{"formula": "NpO2(CO3)", "sg": "Imm2", "xc": "r2SCAN+rVV10", "in-plane conduction-band effective mass [m₀]": 37, "electron DOS mass mde [m₀]": 28, "effective density of states for electrons at room temperature [cm⁻³]": 3.8e+21, "energy distance to the next-lowest conduction band with the same spin orientation [eV]": 0.28, "hole effective mass mh* [m₀]": 29, "in-plane hole effective mass m*h,∥ [m₀]": 19}
{"formula": "U2O3Br4", "sg": "C2/m", "xc": "r2SCAN+rVV10", "in-plane conduction-band effective mass [m₀]": 6.1, "electron DOS mass mde [m₀]": 10, "effective density of states for electrons at room temperature [cm⁻³]": 8.4e+20, "energy distance to the next-lowest conduction band with the same spin orientation [eV]": 0.00, "hole DOS mass mdh [m₀]": 41, "Nv at room temperature [cm⁻³]": 6.5e+21}
{"formula": "RaPdCl5", "sg": "Immm", "xc": "r2SCAN+rVV10", "in-plane conduction-band effective mass [m₀]": 0.11, "electron DOS mass mde [m₀]": 1.0, "effective density of states for electrons at room temperature [cm⁻³]": 2.6e+19, "energy distance to the next-lowest conduction band with the same spin orientation [eV]": 0.83, "hole effective mass mh* [m₀]": 0.13, "in-plane hole effective mass m*h,∥ [m₀]": 0.086}
{"formula": "SrAs2O4", "sg": "C2/m", "xc": "r2SCAN+rVV10", "in-plane conduction-band effective mass [m₀]": 0.82, "electron DOS mass mde [m₀]": 1.9, "effective density of states for electrons at room temperature [cm⁻³]": 6.5e+19, "gap to the next-higher conduction band [eV]": 0.01, "hole effective mass mh* [m₀]": 1.5, "in-plane hole effective mass m*h,∥ [m₀]": 1.0}
{"formula": "SnSe", "sg": "Cmcm", "experiment": "SnSe (orthorhombic, Pnma): hole mass 0.15 m_e (density-of-states)", "xc": "r2SCAN+rVV10", "in-plane conduction-band effective mass [m₀]": 0.48, "electron DOS mass mde [m₀]": 0.73, "effective density of states for electrons at room temperature [cm⁻³]": 1.6e+19, "gap to the next-higher conduction band [eV]": 1.94, "hole effective mass mh* [m₀]": 0.61, "in-plane hole effective mass m*h,∥ [m₀]": 1.2}
{"formula": "Hg3(SO4)2(OH)2·H2O", "sg": "C2/c", "xc": "r2SCAN+rVV10", "in-plane conduction-band effective mass [m₀]": 0.49, "electron DOS mass mde [m₀]": 0.52, "effective density of states for electrons at room temperature [cm⁻³]": 9.3e+18, "gap to the next-higher conduction band [eV]": 0.50, "hole effective mass mh* [m₀]": 4.6, "in-plane hole effective mass m*h,∥ [m₀]": 3.9}
{"formula": "BiUS4", "sg": "P2/m", "xc": "r2SCAN+rVV10", "in-plane conduction-band effective mass [m₀]": 4.9, "electron DOS mass mde [m₀]": 10, "effective density of states for electrons at room temperature [cm⁻³]": 7.9e+20, "energy distance to the next-lowest conduction band with the same spin orientation [eV]": 0.06, "hole DOS mass mdh [m₀]": 22, "Nv at room temperature [cm⁻³]": 2.6e+21}
{"formula": "Cu(O2)F3", "sg": "P2/m", "xc": "r2SCAN+rVV10", "in-plane conduction-band effective mass [m₀]": 2.3, "electron DOS mass mde [m₀]": 11, "effective density of states for electrons at room temperature [cm⁻³]": 9.4e+20, "energy distance to the next-lowest conduction band with the same spin orientation [eV]": 0.01, "hole effective mass mh* [m₀]": 9.8, "in-plane hole effective mass m*h,∥ [m₀]": 12}